Simulation summary

Crystal	Symmetry	Theory	Remark	Result
TaSiC2	Cm	DFT-r2SCAN	-	unit cell volume 187.4 Å³; number of atoms in the cell 16
PtSbI	Pmmn	r2SCAN+D3	-	cell volume V 176.9 Å³; number of atoms in the cell 6; volume per atom 29.49 Å³
Sr2AlBiO6	I4/m	DFT-r2SCAN	-	unit cell volume (20 atoms) 250.3 Å³
orthorhombic Zn4SSe2Te	No. 25	PET-OMAD-S+D3(BJ) (machine-learned potential)	-	unit cell volume (8 atoms) 177.0 Å³
monoclinic TaMo	No. 12	MACE-MPA-0 (machine-learned potential)	-	volume of the conventional unit cell 201.7 Å³; number of formula units Z 6
tetragonal Cu4O3	No. 141	r2SCAN+U	-	unit-cell volume (28 atoms) 333.2 Å³
LaNbO4	I41/a	DFT-PBEsol	-	unit cell volume 332.9 Å³; number of formula units Z 4
monoclinic Hf2TiWNi2Si6	No. 8	DFT-PBEsol	-	cell volume 349.1 Å³; number of atoms in the cell 24
monoclinic BaSrCdB2O6	No. 8	r2SCAN+D3(BJ)	-	unit cell volume (Z = 2) 283.5 Å³
NaLaIn2Cl6	R3	DFT-r2SCAN	-	volume of the unit cell (hexagonal axes) 952.7 Å³; number of formula units Z 3
SrPdP	I41md	DFT-r2SCAN	-	conventional cell volume (12 atoms) 260.2 Å³
monoclinic Na2Pb2S3	No. 12	DFT-PBEsol	-	cell volume V 395.5 Å³; number of formula units Z 2
tetragonal ZrGeO4	No. 88	r2SCAN+rVV10	-	cell volume V 249.8 Å³; number of formula units Z 4
rhombohedral Y2AlN3	No. 146	DFT-PBEsol	-	conventional cell volume (hexagonal axes) 534.6 Å³; number of formula units Z 6
trigonal RbMgRhCl6	No. 149	r2SCAN+D3(BJ)	-	unit cell volume (9 atoms) 248.2 Å³; volume per atom 27.57 Å³
triclinic TiCO3	No. 1	r2SCAN+U+rVV10	-	volume of the conventional unit cell 892.0 Å³; number of atoms in the cell 80
monoclinic La2O2(O2)	No. 12	DFT-r2SCAN	-	cell volume 186.1 Å³; number of formula units Z 2
cubic MgEuNi	No. 198	PBE+U	-	unit cell volume (Z = 4) 301.7 Å³
Li3OBr antiperovskite	-	DFT-r2SCAN	-	cell volume V 61.75 Å³; number of formula units Z 1
KNiPuS3	Cmcm	DFT-r2SCAN	-	conventional cell volume 565.7 Å³; number of formula units Z 4; volume per atom 23.57 Å³
trigonal TaCo2As2	No. 164	MS0	-	cell volume 71.94 Å³; number of atoms in the cell 5
MgGe2	I4/mmm	DFT-PBEsol	-	cell volume (6 atoms) 112.8 Å³
monoclinic MgZnGe2O6	No. 15	DFT-r2SCAN	-	volume of the conventional unit cell (40 atoms) 441.4 Å³
La6In2O	Fm-3m	DFT-r2SCAN	-	conventional cell volume 1083 Å³; number of formula units Z 4; volume per atom 30.08 Å³
Sn3As4	P63/m	PET-OMat-S (machine-learned potential)	-	volume of the conventional unit cell (Z = 2) 466.3 Å³; volume per atom 33.31 Å³
rock-salt SrS	Fm-3m	optB88-vdW	-	unit cell volume (8 atoms) 221.7 Å³; volume per atom 27.71 Å³
triclinic Ca5Ti5Ge2F38	No. 2	r2SCAN+U	-	volume of the conventional unit cell 767.5 Å³; number of atoms in the cell 50; volume per atom 15.35 Å³
tetragonal Mg3BN3	No. 123	PET-MAD-S 1.6 (machine-learned potential)	-	cell volume V (7 atoms) 74.88 Å³; volume per atom 10.70 Å³
tetragonal BaCuGa3	No. 107	DFT-PBEsol	-	volume of the conventional unit cell (10 atoms) 208.7 Å³; volume per atom 20.87 Å³
cubic TiCo4Cu	No. 216	mBEEF	doubtful	conventional cell volume (24 atoms) 285.1 Å³
tetragonal GaBP2	No. 115	DFT-PBEsol	-	cell volume 61.89 Å³; number of atoms in the cell 4
rhombohedral TiAs2S6	No. 146	BEEF-vdW	-	volume of the unit cell (hexagonal axes, Z = 3) 714.7 Å³